compound & space group & functional & result \\
\hline
Pt₂SSeSnTe₄ & No. 8 & rVV10 & volume of the unit cell (18 atoms) 478.0 Å³; volume per atom 26.55 Å³ \\
Mo₂S₄Ti & No. 12 & r2SCAN & volume of the unit cell 235.3 Å³; number of formula units Z 2; volume per atom 16.81 Å³ \\
Y2MgCrC2N2 & P63/mmc & PBEsol & volume of the unit cell 195.0 Å³; number of formula units Z 2 \\
Cd₄La₃LuPd₈ & No. 166 & r2SCAN & volume of the unit cell (hexagonal axes, Z = 3) 1024 Å³ \\
S₄V₅ & No. 87 & r2SCAN & volume of the unit cell 266.8 Å³; number of atoms in the cell 18; volume per atom 14.82 Å³ \\
Al₃Cu₄ & No. 12 & HSE06 & volume of the unit cell (Z = 2) 184.4 Å³ \\
F₄InK₃ & No. 160 & HSE06 & volume of the unit cell (hexagonal axes) 491.1 Å³; number of formula units Z 3; volume per atom 20.46 Å³ \\
LiO₆SbZr₂ & No. 123 & SevenNet-0 (machine-learned potential) & volume of the unit cell (10 atoms) 140.4 Å³ \\
AsAu₃KNa₂Sb & No. 160 & N12-SX & volume of the unit cell (hexagonal axes) 614.3 Å³; number of formula units Z 3 \\
As₂Fe₄Tb & No. 136 & PBE & volume of the unit cell 202.7 Å³; number of atoms in the cell 14; volume per atom 14.48 Å³ \\
MgPb2As2 & C2/m & HSE06 & volume of the unit cell (10 atoms) 269.0 Å³ \\
RuGa3 & P42/mnm & PET-OMat-S (machine-learned potential) & volume of the unit cell 290.5 Å³; number of formula units Z 4; volume per atom 18.16 Å³ \\
cubic pyrochlore Bi₂O₇Ti₂ & - & r2SCAN & volume of the unit cell 1104 Å³; number of formula units Z 8; volume per atom 12.54 Å³ \\
CrFeTa₂ & No. 225 & TM & volume of the unit cell 226.5 Å³; number of atoms in the cell 16 \\
N₂PbTi₄Zn & No. 187 & HSE06 & volume of the unit cell 111.4 Å³; number of atoms in the cell 8 \\
AuGeZr₄ & No. 97 & r2SCAN & volume of the unit cell (12 atoms) 248.2 Å³ \\
CsNpZrTe5 & Pmma & r²SCAN+rVV10 & volume of the unit cell (16 atoms) 564.0 Å³; volume per atom 35.25 Å³ \\
BaO₉Ru₃Sr₂ & No. 123 & PBEsol & volume of the unit cell 182.8 Å³; number of atoms in the cell 15; volume per atom 12.18 Å³ \\
wolframite-type InO₄Ta & - & PET-OMat-S (machine-learned potential) & volume of the unit cell 150.3 Å³; number of formula units Z 2; volume per atom 12.52 Å³ \\
Lu2MnSn2 & P4/mbm & r2SCAN & volume of the unit cell (10 atoms) 238.2 Å³ \\
Mn₂NiO₆Te & No. 146 & r²SCAN+U & volume of the unit cell (hexagonal axes) 340.2 Å³; number of atoms in the cell 30 \\
hexagonal Ge2Sb2Te5 & P-3m1 & rev-vdW-DF2 & volume of the unit cell 271.0 Å³; number of formula units Z 1 \\
Ti2S3Te & P3m1 & rVV10 & volume of the unit cell 129.5 Å³; number of formula units Z 1 \\
MgPbSe₂ & No. 26 & HSE06 & volume of the unit cell 253.8 Å³; number of atoms in the cell 8 \\